First-principles data

| crystal | symmetry | theory | volume of the unit cell [Å³] | number of formula units Z |
|---|---|---|---|---|
| orthorhombic VNi$_{5}$ | Cmmm, No. 65 | DFT (r2SCAN) | 128.5 | 2 |